Computed values

r²SCAN predicts that the (103) surface of Cr3AlB4 [#47] has a work function φ of 4.87 eV.
r²SCAN gives the (001) surface of SrPdSi [#198] (6.5 Å thick layer) a work function φ of 3.31 eV.
r²SCAN gives the (331) surface of Cu2HfGa [#225] a work function φ of 4.70 eV.
r²SCAN gives the (110) surface of TiFeSb [#216] a work function φ of 4.12 eV.
r²SCAN gives the (110) surface of antiperovskite Y3InC (a half layer of Y termination above YInC) a work function φ of 2.27 eV.
rVV10+SOC gives the (001) surface of NbVB [#139] (6.5 Å thick layer) a work function φ of 3.86 eV.
r²SCAN gives the (112) surface of Fe5Ge2 [#12] a work function φ of 4.58 eV.
r²SCAN predicts that the (010) surface of HfPt3Pd4 [#71] (9.9 Å thick layer) has a work function φ of 4.87 eV.